Computed values

crystal, space group, method, result
Ag2Zn2AlGaTe6, P1, hybrid DFT (HSE06), unit-cell volume (12 atoms) 363.5 Å³
RaAg2SnS4, "I222, orthorhombic", r²SCAN+rVV10, unit-cell volume (16 atoms) 410.7 Å³